- Al<sub>2</sub>PtRh<sub>2</sub>IrMn<sub>2</sub> (I-4): r2SCAN (remark: another spin order may be lower) total magnetic moment 9.17 μB/formula unit
- CaAl<sub>2</sub>O<sub>7</sub>B<sub>2</sub> (R-3c): r2SCAN total magnetic moment 0.00 μB/formula unit
- MoGaTe<sub>2</sub> (Pnnm): r2SCAN+rVV10 total magnetic moment 0.00 μB/formula unit
- MnZn<sub>3</sub>O<sub>4</sub> (Pmmm): optB86b-vdW total magnetic moment 0.00 μB/formula unit